DFT results

Crystal & Symmetry & Theory & Bulk elastic modulus [GPa] \\
\hline
Sc2SbSe & Pnma & r²SCAN & 76 \\
Ti6TaAl5 & Cmmm, No. 65 & r²SCAN & 127 \\